Calculated properties

* Fe4Ta5Si4 [I4/m, No. 87]: PBE magnetic moment per formula unit 0.00 μB
* Ti2NbVO8 [Cmm2]: rev-vdW-DF2 (remark: another spin order may be lower) total magnetic moment per formula unit 2.00 μB
* NaCl-type erbium arsenide: PBEsol (remark: not the ground state) net magnetic moment 2.76 μB per formula unit
* ilmenite-type SnTiO3: HSE06+D3 total spin moment per formula unit 0.00 μB
* MnMgS2 [P-4m2, No. 115]: HSE06 total magnetic moment 0.00 μB/formula unit
* Al3Co4Ge [Pmmm, No. 47]: r²SCAN+rVV10 (remark: other calculations of this phase find no net moment) total spin moment per formula unit 1.84 μB
* elpasolite BiNaRb2F6: r2SCAN net magnetic moment 0.00 μB/formula unit
* ReOsCaNaO6 [P2_1, No. 4]: HSE06 net magnetic moment 0.00 μB/formula unit
* FeHgLi2F7 [Imma, No. 74]: PBE+U magnetic moment 0.00 μB per formula unit
* NiKO2 [P2_1/c, No. 14]: r²SCAN+U (remark: the magnetic order is undecided) total spin moment 0.00 μB per formula unit
* SnCaRb2Te4 [I-42m, No. 121]: r²SCAN+rVV10 total magnetic moment 0.00 μB/formula unit
* VTi2S2Se4 [P3m1]: rev-vdW-DF2 (remark: another spin order may be lower) net magnetic moment 0.64 μB per formula unit
* Tl(OH)F2 [R3m]: r²SCAN+rVV10 net magnetic moment 0.00 μB per formula unit
* PVO4 [Cmmm, No. 65]: PBEsol total magnetic moment 0.00 μB per formula unit
* Ga2Co3Fe [P4/mmm, No. 123]: MS2 net magnetic moment 5.38 μB per formula unit
* NiCoFe2 [P4mm, No. 99]: PBEsol (remark: another spin order may be lower) magnetic moment 7.68 μB per formula unit